{"compound": "ThCr2Si2-type YIr2Si2", "method": "CHGNet 0.3.0 (machine-learned potential)", "unit cell volume [Å³]": 166.2, "number of atoms in the cell": 10}
{"compound": "Mg2Pd6B", "space_group": "Fm-3m, cubic", "method": "PET-MAD-S 1.6 (machine-learned potential)", "unit cell volume [Å³]": 525.8, "number of atoms in the cell": 36}
{"compound": "CaYRhPd", "space_group": "F-43m, cubic", "method": "DFT (r2SCAN)", "unit cell volume (16 atoms) [Å³]": 326.9}
{"compound": "Cs3RuO3", "space_group": "Cmcm, orthorhombic", "method": "r2SCAN+rVV10", "unit cell volume (Z = 4) [Å³]": 701.7, "volume per atom [Å³]": 25.06}
{"compound": "HgSc2O4", "space_group": "Fd-3m, cubic", "method": "hybrid DFT (HSE06)", "unit cell volume (Z = 8) [Å³]": 743.1}
{"compound": "Ru2Si", "space_group": "Fm-3m", "method": "LAK", "unit cell volume [Å³]": 179.9, "number of atoms in the cell": 12}
{"compound": "hexagonal gadolinium oxide", "space_group": "P-3m1, trigonal", "method": "DFT-PBEsol", "unit cell volume (Z = 1) [Å³]": 69.39}
{"compound": "Sr3Ge5", "space_group": "Fdd2", "method": "DFT (r2SCAN)", "unit cell volume [Å³]": 1729, "number of atoms in the cell": 64, "volume per atom [Å³]": 27.02}
{"compound": "CsTaO2F2", "space_group": "P-62m", "method": "DFT (r2SCAN)", "unit cell volume (Z = 3) [Å³]": 324.4}
{"compound": "PtWCl6", "space_group": "C2/m, monoclinic", "method": "HSE06+D3", "unit cell volume [Å³]": 761.9, "number of formula units Z": 4}
{"compound": "ZrTiFe2Ir2Si2", "space_group": "P-4m2, tetragonal", "method": "DFT-PBEsol", "unit cell volume [Å³]": 106.8, "number of formula units Z": 1}
{"compound": "CaLa5Au6", "space_group": "Immm, orthorhombic", "method": "MACE-MPA-0 (machine-learned potential)", "unit cell volume [Å³]": 639.7, "number of atoms in the cell": 24}
{"compound": "Ni13Ir3", "space_group": "Amm2, orthorhombic", "method": "DFT (r2SCAN)", "unit cell volume [Å³]": 364.5, "number of formula units Z": 2, "volume per atom [Å³]": 11.39}
{"compound": "CaMgGe", "space_group": "Pnma, orthorhombic", "method": "HSE03+SOC", "unit cell volume (12 atoms) [Å³]": 280.4, "volume per atom [Å³]": 23.36}
{"compound": "Sr3Nb2TiO9", "space_group": "P-3m1, trigonal", "method": "MACE-MPA-0 (machine-learned potential)", "unit cell volume (Z = 1) [Å³]": 197.5}
{"compound": "Sc2CHF", "space_group": "P-3m1, trigonal", "method": "r2SCAN+rVV10", "unit cell volume (Z = 2) [Å³]": 113.6}
{"compound": "SnPt3S4Se2Te2", "space_group": "Cm, monoclinic", "method": "r2SCAN+D3(BJ)", "unit cell volume [Å³]": 538.7, "number of atoms in the cell": 24}
{"compound": "SrZn2P2", "space_group": "I4/mmm", "method": "TM", "unit cell volume [Å³]": 193.8, "number of formula units Z": 2}
{"compound": "molybdenum monocarbide (MoC)", "space_group": "F-43m, cubic", "method": "DFT (LDA)", "unit cell volume (8 atoms) [Å³]": 98.56}
{"compound": "Mn2ZnAl", "space_group": "Fm-3m, cubic", "method": "DFT (r2SCAN)", "unit cell volume [Å³]": 225.4, "number of atoms in the cell": 16}
{"compound": "Zr2GeSiO8", "space_group": "Pm, monoclinic", "method": "DFT-PBEsol", "unit cell volume [Å³]": 128.1, "number of formula units Z": 1, "volume per atom [Å³]": 10.67}
{"compound": "ScRhP", "space_group": "P-62m, hexagonal", "method": "DFT (r2SCAN)", "unit cell volume (9 atoms) [Å³]": 135.5}
{"compound": "C9H19ClN2O2S2Si", "space_group": "Pc, monoclinic", "method": "r2SCAN+rVV10", "unit cell volume (Z = 2) [Å³]": 712.1}
{"compound": "La5Pb3Cl", "space_group": "P6_3/mcm, hexagonal", "method": "DFT (r2SCAN)", "unit cell volume [Å³]": 574.1, "number of atoms in the cell": 18, "volume per atom [Å³]": 31.89}
{"compound": "Zn3TeSe2", "space_group": "Cc", "method": "DFT (r2SCAN)", "unit cell volume [Å³]": 590.6, "number of formula units Z": 4, "volume per atom [Å³]": 24.61}
{"compound": "Nb2RuIrO8", "space_group": "Cmmm, orthorhombic", "method": "SevenNet-0 (machine-learned potential)", "unit cell volume (24 atoms) [Å³]": 278.8}
{"compound": "hcp hafnium", "space_group": "P6_3/mmc, hexagonal", "method": "DFT-PBEsol", "unit cell volume [Å³]": 43.39, "number of atoms in the cell": 2}
{"compound": "iron ditelluride (FeTe2)", "space_group": "P6_3/mmc, hexagonal", "method": "DFT (LDA)", "unit cell volume [Å³]": 138.3, "number of formula units Z": 2, "volume per atom [Å³]": 23.05}
{"compound": "Pt3Rh2Al", "space_group": "Cmmm, orthorhombic", "method": "hybrid DFT (HSE06)", "unit cell volume (24 atoms) [Å³]": 342.9, "volume per atom [Å³]": 14.29}
{"compound": "La2InFeO6", "space_group": "R-3, rhombohedral", "method": "r2SCAN+rVV10", "remark": "not the ground state", "unit cell volume (hexagonal axes) [Å³]": 389.8, "number of formula units Z": 3, "volume per atom [Å³]": 12.99}
{"compound": "NdCo2Ge2", "space_group": "I4/mmm, tetragonal", "method": "DFT (r2SCAN)", "unit cell volume [Å³]": 166.6, "number of formula units Z": 2, "volume per atom [Å³]": 16.66}
{"compound": "Mg2AsI", "space_group": "P3m1, trigonal", "method": "DFT-PBEsol", "unit cell volume (Z = 1) [Å³]": 105.5}